Computed values

* Tl2Ag2PtO6 [C2/m]: DFT (r2SCAN) hole effective mass along [101] 1.8 m_0, effective hole mass parallel to b 3.6 m_0, m$_h$* at 3° from [10$\bar{1}$] 3.8 m_0
* C2H4P4 [Cc]: r²SCAN+rVV10 theoretical min. direct gap 2.618 eV
* AlPdSi [F$\bar{4}$3m]: DFT (r2SCAN) bulk modulus K 141 GPa
* GaAgAu$_2$Sc$_4$(11$\bar{2}$0) surface [R$\bar{3}$m], slab thickness = 9.5 Å: DFT (r2SCAN) theoretical bandgap 0.00 eV